DFT results

InSbSSe₂ (space group P3m1), strained +1.5% in shear between [112̄0] and [11̄00] by r2SCAN+D3(BJ) → lowest Γ-point phonon frequency excluding acoustic modes (imaginary reported as negative) 38.91 cm⁻¹
NaGeO6I (space group P312) by DFT-r2SCAN → lowest Γ-point phonon frequency excluding acoustic modes (imaginary reported as negative) 161.8 cm⁻¹, average electronic part of the relative permittivity 3.113, zero-frequency electronic refractive index (directional average) 1.764, birefringence n∥ − n⊥ relative to the optic axis -0.275
Al3SbTe2 (space group Immm) by PET-OMAD-S (machine-learned potential) → lowest Γ-point phonon frequency excluding acoustic modes (imaginary reported as negative) 73.13 cm⁻¹
4H-silicon carbide by PET-OMat-S (machine-learned potential) → lowest Γ-point phonon frequency excluding acoustic modes (imaginary reported as negative) 190.4 cm⁻¹
Pt₃V₂ (space group I4/mmm) by PET-OMAD-S (machine-learned potential) → lowest Γ-point phonon frequency excluding acoustic modes (imaginary reported as negative) 72.80 cm⁻¹
Mg₃BN₃ (magnesium boron nitride) (space group P4/mmm), +3% (001) biaxial strain by DFT-r2SCAN → lowest Γ-point phonon frequency excluding acoustic modes (imaginary reported as negative) 153.0 cm⁻¹
chalcopyrite MgGeSb₂ by PET-OMAD-S (machine-learned potential) → lowest Γ-point phonon frequency excluding acoustic modes (imaginary reported as negative) 35.18 cm⁻¹
MgCd4Se5 (space group R3m) by PET-MAD-S 1.6 (machine-learned potential) → lowest Γ-point phonon frequency excluding acoustic modes (imaginary reported as negative) 25.37 cm⁻¹
RbK3Na2As2 (space group P3m1) by LC-ωPBE → lowest Γ-point phonon frequency excluding acoustic modes (imaginary reported as negative) 51.20 cm⁻¹
CuLa₂LiO₂S₂ (space group P4̄m2), -0.8% (100) biaxial strain by r2SCAN+D4 → lowest Γ-point phonon frequency excluding acoustic modes (imaginary reported as negative) 75.23 cm⁻¹, average electronic part of the relative permittivity 5.821, zero-frequency electronic refractive index (directional average) 2.413
AuNb₃ (space group Pm3̄n), under biaxial strain of +3% in the (111) plane, other dimensions fixed by DFT-PBEsol → lowest Γ-point phonon frequency excluding acoustic modes (imaginary reported as negative) 72.67 cm⁻¹
Y₂SbSe (space group R3̄m) by DFT (LDA) → lowest Γ-point phonon frequency excluding acoustic modes (imaginary reported as negative) 129.9 cm⁻¹